{"compound": "La2OSeF2", "space_group": "R-3m, #166", "method": "r²SCAN with HSE06 band edges", "remark": "only lower bounds", "n-type Fermi-level limit below the conduction band edge [eV]": 0.71}
{"compound": "K5Y2Si4O13F", "space_group": "P2_1/m, #11", "method": "r²SCAN with HSE06 band edges", "remark": "only lower bounds", "n-type Fermi-level limit below the conduction band edge [eV]": 1.72}